Computed values

gadolinium tantalum oxide GdTaO₄ (P2/c), (111̄) facet, top layer O, then 2 O, from the bulk band edges | HSE | surface electron affinity χ: 2.49 eV
Sr₃Sn₂O₇(100) [Cmcm] on top of AlGaAs₂(001) [P4̄m2] [zincblende (100)] | r²SCAN+rVV10 | work of separation (WoS): 1.09 J/m2 | shortest interfacial contact distance: 1.91 Å | interface dipole potential step ΔV: -2.98 eV
MgTiZn2 (P4/mmm) | r²SCAN | ħω_p: 4.78 eV | RMS Fermi velocity: 6.39 ×10⁵ m/s | figure of merit ρ_0λ: 14.8 ×10⁻¹⁶ Ω m² | min. plasma freq.: 4.25 eV | maximum Drude plasma frequency: 5.02 eV | ρλ along the most favorable axis: 13.6 ×10⁻¹⁶ Ω m²
scandium hafnium selenide ScHf₃Se₈ (C2/m) | r²SCAN+rVV10 | density of states at the Fermi energy including spin-orbit interaction: 0.25 per eV per atom
sodium manganese plutonium sulfide Na₄MnPu₃S₈ (R3̄m) | r²SCAN | principal EFG component V_zz at the Mn site: 0.52 ×10²¹ V/m² | EFG asymmetry parameter η at the Mn site: 0.00 | unsigned quadrupole coupling constant (QCC) of Mn: 4.13 MHz | highest ν_NQR(Mn): 1.24 MHz
cobalt gold fluoride CoAuF₆ (P1̄), (111) facet, top layer F (out of CoAuF₂), then half a plane of F, half a plane of F, CoAuF (out of CoAuF₂) and 2 F | r²SCAN+U+rVV10 | theoretical E_g,surf: 1.60 eV
LaMgPd2Ga2 (P-3m1) | r²SCAN | unsigned quadrupole coupling constant (QCC) of Mg: 8.72 MHz | highest ν_NQR(Mg): 2.62 MHz | principal EFG component V_zz at the Ga site: 0.17 ×10²¹ V/m² | EFG asymmetry parameter η at the Ga site: 0.00 | unsigned quadrupole coupling constant (QCC) of Ga: 0.702 MHz | highest ν_NQR(Ga): 0.351 MHz
Cu-Al compound Cu₁₀Al₇ (C2/m) | r²SCAN | average volume per atom: 13.3 Å³ per atom
tetragonal Heusler Rh₂FeSb | r²SCAN (remark: metallic, and in good metals electrons carry most of the heat) | bulk/shear modulus ratio: 2.72 | longitudinal sound velocity: 5.23 km s⁻¹ | shear sound velocity: 2.60 km s⁻¹ | Debye-averaged speed of sound: 2.92 km s⁻¹ | T_Debye: 353 K | κ_ph,min: 0.96 W/(m·K)
P41212 SiO2(100) on I-42d CuGaSe2(101) | r²SCAN+rVV10 | shortest interfacial contact distance: 1.82 Å
zinc manganese selenide Zn₃MnSe₄ (P4̄3m) | r²SCAN | energy above the convex hull: 123 meV atom⁻¹ | cohesive energy per atom: 2.97 eV per atom | ρ: 4.99 g/cc
Cu₂SiSeTe₂ (Cmc2₁) | PET-OMat-S+D3(BJ) (machine-learned potential) | E_f: -0.06 eV per atom
ordered HgSnS₁.₅Te₀.₅ (Cm) | r²SCAN | median optical excitation energy: 2.502 eV
scandium iridium boride ScIr₄B₄ (P4₂/nmc), 193Ir Mössbauer spectrum | r²SCAN | δ(Ir) relative to metallic Ir: -0.23 mm/s
Co-Cu-Al compound Co₃CuAl₂ (P4mm) | r²SCAN | magnetic moment per atom: 0.64 Bohr magnetons per atom
scandium gallium aluminum nitride Sc₃Ga₂Al₂N₇ (R3m), uniaxial [112̄0] strain of +2.4%, laterally clamped | r²SCAN (remark: doubtful) | CBM effective mass: 0.44 m₀
Ta6NiPt3 (Amm2), +1.5% biaxial strain in the (100) plane | PET-OMat-S (machine-learned potential) | frequency of the lowest Γ-point optical mode (negative values denote imaginary frequencies): 41.09 1/cm
C₁₂H₁₁N₅O₂S (Pc) | r²SCAN | r2SCAN gap without SOC: 1.74 eV
C₂H₆Cl₅SeTa (Cmc2₁), 1 GPa | rev-vdW-DF2 (remark: doubtful) | CBM effective mass: 4.07 m₀
niobium tungsten oxide Nb₃WO₈ (Pm3̄m), uniaxial [111] strain of +2.4%, laterally clamped | r²SCAN (remark: without LO-TO splitting) | highest phonon wavenumber at q = 0 (without LO–TO splitting): 536 1/cm
rock-salt KCl (Fm-3m), at 300 K | r²SCAN+rVV10 | median mean free path of heat-carrying phonons: 13 nm | median group speed of heat-conducting phonon modes: 2.5 km s⁻¹ | κ-weighted median phonon relaxation time: 4.1 ps
Pt-Au-Zn compound PtAu₂Zn (P4mm) | r²SCAN | ρλ product along the least favorable axis: 10.3 ×10⁻¹⁶ Ω m²
ZrTi₂SSe₅ (Cm) | HSE06+D3(BJ) | theoretical band gap E_g: 0.15 eV
scandium tin molybdenum oxide ScSnMoO₆ (P4₂nm) | r²SCAN+U | E_f: -2.51 eV per atom
Pb(SeH)Br (C2/m) | r²SCAN+rVV10 shifted to the HSE06 gap | index of refraction at 18° to the a-axis for a wavelength of 589 nm: 2.50 | refractive index (589 nm, 44° from c): 2.67 | refractive index n_b at 589 nm: 2.72
lithium silver gallium telluride LiAgGa₂Te₄ (I4̄), +3.6% strain applied along the [110] axis | r²SCAN (remark: without LO-TO splitting) | highest phonon wavenumber at q = 0 (without LO–TO splitting): 303 1/cm
Ag₂InSbS₄ (Pmn2₁) | r²SCAN+rVV10 | average volume per atom: 23.9 Å³ per atom
manganese indium tin bromide MnIn₂SnBr₆ (P2₁/c) | r²SCAN+U+rVV10 | magnitude of the spin contribution to the manganese magnetic moment in the presence of SOC: 4.54 μ_B
amorphous Si0.5Zr0.5O1.22N0.52 on GaN | dielectric-dependent PBE0 (remark: a learned potential made the glass) | theoretical band-gap energy of the gate insulator: 4.871 eV
Ni₂AsSe₂ (P6₃/mmc) | r²SCAN+rVV10 | electronic DOS at the Fermi energy: 0.43 per eV per atom
Cu12GaAl3 (P4/mmm) | r²SCAN | number of electrons in occupied 3d states per Cu atom: 9.7 | mean energy of the filled copper 3d states measured from the Fermi level: -3.51 eV | number of electrons in occupied 4s states per Ga atom: 1.4 | mean energy of the filled gallium 4s states measured from the Fermi level: -7.19 eV | number of electrons in occupied 4p states per Ga atom: 2.8 | mean energy of the filled gallium 4p states measured from the Fermi level: -4.10 eV
Ca-Pt-Ga-Sn compound Ca₂Pt₄Ga₃Sn (P4̄m2) | r²SCAN | ρλ product along the least favorable axis: 36.4 ×10⁻¹⁶ Ω m²